| formula | space group | method | result |
|---|---|---|---|
| Sc3BiPO | P21/m | DFT (r2SCAN) | E_above_hull 95 meV atom⁻¹; E_coh per atom 5.29 eV per atom; density of states at the Fermi level 0.47 per eV per atom; unenhanced Sommerfeld coefficient γ 6.60 mJ/(mol K²); ρ 5.08 g/cm³; formation energy per atom including spin-orbit coupling -1.845 eV per atom |
| tetragonal V3Al | P4/mmm | PBEsol+DMFT | linear specific heat coefficient γ 8.444 mJ/(mol K²) |
| monoclinic Ti2Ta3Nb2 | C2/m | DFT (r2SCAN) | E_above_hull 43 meV atom⁻¹; E_coh per atom 6.55 eV per atom; density of states at the Fermi level 1.42 per eV per atom; unenhanced Sommerfeld coefficient γ 23.52 mJ/(mol K²); ρ 11.01 g/cm³; formation energy per atom including spin-orbit coupling 0.034 eV per atom |
| monoclinic VBO4 | P2/c | r2SCAN+U, harmonic, at constant volume | r2SCAN+U harmonic constant-volume heat capacity at 298 K 90.6 J/(mol K) |
| rhombohedral ordered Mg0.5Zn0.5In | R-3m | DFT (r2SCAN) | E_above_hull 101 meV atom⁻¹; E_coh per atom 2.00 eV per atom; density of states at the Fermi level 0.31 per eV per atom; unenhanced Sommerfeld coefficient γ 1.46 mJ/(mol K²); ρ 6.04 g/cm³ |
| tetragonal MgCu2SiTe4 | I-42m | DFT-PBEsol | lowest zone-centre optic mode frequency (negative when imaginary) 42.91 cm⁻¹; mean coefficient of linear thermal expansion at T = 300 K 6.317 10⁻⁶/K; overall Grueneisen parameter (T = 300 K) 0.719; heat capacity C_p at 300 K 188.88 J/(mol K); entropy S at T = 298.15 K 309.68 J/(mol K) |
| rhombohedral Co3Sn2AgIn2 | R3m | PBEsol+DMFT | linear specific heat coefficient γ 30.840 mJ/(mol K²) |
| rhombohedral CaSc3Rh4 | R-3m | DFT (r2SCAN) | E_above_hull 34 meV atom⁻¹; E_coh per atom 5.36 eV per atom; density of states at the Fermi level 0.32 per eV per atom; unenhanced Sommerfeld coefficient γ 6.00 mJ/(mol K²); ρ 7.10 g/cm³ |
| monoclinic MnTiSe4 | P2/m | r2SCAN+rVV10 | E_above_hull 27 meV atom⁻¹; E_coh per atom 4.17 eV per atom; density of states at the Fermi level 0.31 per eV per atom; unenhanced Sommerfeld coefficient γ 4.32 mJ/(mol K²); ρ 5.35 g/cm³ |
| monoclinic Sr2AgRhO6 | P2_1/c | DFT (r2SCAN) | E_above_hull 56 meV atom⁻¹; E_coh per atom 4.47 eV per atom; density of states at the Fermi level 0.18 per eV per atom; unenhanced Sommerfeld coefficient γ 4.3 mJ/(mol K²); ρ 6.06 g/cm³ |
| orthorhombic Hf2TiVTa4Ge4 | Amm2 | PBEsol+DMFT | linear specific heat coefficient γ 15.41 mJ/(mol K²) |
| monoclinic SnIrS4 | C2/m | PET-MAD, harmonic, on a structure that the potential relaxed and DFT didn't | upper-to-lower edge frequency ratio of the lowest phonon band gap (machine-learning potential, 1 if no gap) 1.02; ZPE (MLIP) 39.9 meV atom⁻¹; harmonic lattice entropy at 298 K from ML force field phonons 171.6 J/(mol K) |
| cubic Cu5NiSe8 | F-43m | PBEsol+DMFT | linear specific heat coefficient γ 31.15 mJ/(mol K²) |
| rhombohedral Sc3Ru4Sn | R-3m | DFT (r2SCAN) | E_above_hull 9 meV atom⁻¹; E_coh per atom 5.61 eV per atom; density of states at the Fermi level 0.64 per eV per atom; unenhanced Sommerfeld coefficient γ 12.08 mJ/(mol K²); ρ 8.39 g/cm³; formation energy per atom including spin-orbit coupling -0.544 eV per atom |
| trigonal BaSrIn2Ge2 | P-3m1 | DFT (r2SCAN) | E_above_hull 41 meV atom⁻¹; E_coh per atom 3.32 eV per atom; density of states at the Fermi level 0.39 per eV per atom; unenhanced Sommerfeld coefficient γ 5.46 mJ/(mol K²); ρ 5.50 g/cm³ |
| monoclinic Ba2Au2Sn | C2/c | DFT (r2SCAN) | E_above_hull 38 meV atom⁻¹; E_coh per atom 3.63 eV per atom; density of states at the Fermi level 0.20 per eV per atom; unenhanced Sommerfeld coefficient γ 2.30 mJ/(mol K²); ρ 8.64 g/cm³; formation energy per atom including spin-orbit coupling -0.787 eV per atom |